Calculated properties

[r2SCAN] RuPtCuAl3 [Cmmm]: unit cell volume (Z = 8) = 649.4 Å³
[SevenNet-l3i5 (machine-learned potential)] InSbTe4 [P-1]: unit cell volume (24 atoms) = 780.0 Å³
[r2SCAN+rVV10] IrPt2Al3 [Cmmm, no. 65]: unit cell volume = 168.1 Å³, number of formula units Z = 2
[HSE03] NiAl3 [P63/mmc, no. 194]: unit cell volume = 113.9 Å³, number of atoms in the cell = 8
[MACE-MPA-0 (machine-learned potential)] Zr5CN4 [C2/m]: unit cell volume = 247.3 Å³, number of formula units Z = 2
[PBEsol] Be2Si2PSbAs2 [P1, no. 1]: unit cell volume = 310.7 Å³, number of formula units Z = 2
[PBEsol] NiCu5 [C2/m, no. 12]: unit cell volume = 132.9 Å³, number of formula units Z = 2
[r2SCAN] LaZnAl3 [I4mm]: unit cell volume = 203.3 Å³, number of atoms in the cell = 10
[PBE+D3] GaInAsSb [P3m1, no. 156]: unit cell volume (4 atoms) = 118.4 Å³
[PET-OMat-S (machine-learned potential)] Sc3AlSi [Pm-3m, no. 221]: unit cell volume = 123.3 Å³, number of formula units Z = 1
[r2SCAN+U] NeFeF3 [Pm-3m]: unit cell volume (5 atoms) = 58.40 Å³
[SevenNet-l3i5 (machine-learned potential)] TiMn2 Laves phase: unit cell volume (Z = 4) = 151.9 Å³